First-principles data

Within DFT (r2SCAN), HgAs2 in P43212 is found to have a volume of the conventional unit cell (12 atoms) of 316.8 Å³ and a volume per atom of 26.40 Å³.
Within DFT (r2SCAN), TiZr8 in P6/mmm is found to have a volume of the conventional unit cell of 201.3 Å³ and a number of formula units Z of 1.